First-principles data

Q: What does r2SCAN + spin-orbit coupling give for holes in Be2SnSiP4 in I-4?
A: The largest ratio of power factor to scattering time at 300 K is 11 ×10¹⁰ W/(m K² s), the largest ratio of power factor to scattering time at 600 K is 38 ×10¹⁰ W/(m K² s) and the largest ratio of power factor to scattering time at 900 K is 75 ×10¹⁰ W/(m K² s).

Q: What does HSE06 + spin-orbit coupling give for holes in CuSnSeF in P4/nmm?
A: The thermoelectric power (TEP) at 600 K with doping of 1e+18 per cubic centimetre is 695 uV/K, the thermoelectric power (TEP) at 600 K with doping of 1e+19 per cubic centimetre is 496 uV/K, the thermoelectric power (TEP) at 600 K with doping of 1e+20 per cubic centimetre is 300 uV/K and the thermoelectric power (TEP) at 600 K with doping of 1e+21 per cubic centimetre is 119 uV/K.

Q: What does HSE06 hybrid DFT give for Sb_Ge in Ge(SO₃)₂ in P2₁/c?
A: The transition level ε(+1/-1) measured from the VBM is 3.11 eV and the transition level ε(+1/-1) measured down from the CBM is 1.95 eV.

Task: estimate the r2SCAN meta-GGA result for RhZn₂Al in I4̄m2.
Answer: Rh 4d partial density of states at the Fermi level per eV per Rh atom 0.54, Zn 3d partial density of states at the Fermi level per eV per Zn atom 0.013 and Al 3p partial density of states at the Fermi level per eV per Al atom 0.37